Within r²SCAN+rVV10 with HSE06 band edges, I4/mmm calcium peroxide (001)/P4/nmm bismuth oxyiodide (001) is found to have a barrier height for holes going from the film to the substrate of 0.472 eV and a barrier height for electrons going from the substrate to the film of 3.57 eV.

I-42d silver gallium telluride (110)/P-4m2 InGaSb2(112) [zincblende (110)], lattice match 2 was studied in HSE06 (remark: not checked against measurements), where its barrier height for holes going from the film to the substrate equals -0.55 eV and its barrier height for electrons going from the substrate to the film equals 0.40 eV.

Within r²SCAN+rVV10 with HSE06 band edges, Fd-3m silicon(110)/Fddd scandium(III) selenide (001) is found to have a barrier height for holes going from the film to the substrate of 0.71 eV and a barrier height for electrons going from the substrate to the film of 0.58 eV.

R-3c gallium borate (10-14)/F-43m boron arsenide (110) was studied in r²SCAN+rVV10 with HSE06 band edges, where its barrier height for holes going from the film to the substrate equals -4.23 eV and its barrier height for electrons going from the substrate to the film equals 0.32 eV.